First-principles data

1. MnMgSiO4 olivine: r²SCAN+U root-mean-square displacement of Mg along one axis at 298 K 0.076 angstrom, root-mean-square displacement of Mn along one axis at 298 K 0.076 angstrom, root-mean-square displacement of Si along one axis at 298 K 0.063 angstrom, root-mean-square displacement of O along one axis at 298 K 0.077 angstrom
2. tetragonal Os2SrP2 (space group I4/mmm, #139): r²SCAN root-mean-square displacement of Sr along one axis at 298 K 0.098 angstrom, root-mean-square displacement of Os along one axis at 298 K 0.073 angstrom, root-mean-square displacement of P along one axis at 298 K 0.078 angstrom
3. tetragonal GaNi2Ti2Sb (space group I-42d, #122): r²SCAN root-mean-square displacement of Ti along one axis at 298 K 0.066 angstrom, root-mean-square displacement of Ni along one axis at 298 K 0.065 angstrom, root-mean-square displacement of Ga along one axis at 298 K 0.070 angstrom, root-mean-square displacement of Sb along one axis at 298 K 0.062 angstrom
4. LaSiBO5 stillwellite (space group P31, #144): r²SCAN root-mean-square displacement of La along one axis at 298 K 0.069 angstrom, root-mean-square displacement of Si along one axis at 298 K 0.061 angstrom, root-mean-square displacement of B along one axis at 298 K 0.068 angstrom, root-mean-square displacement of O along one axis at 298 K 0.085 angstrom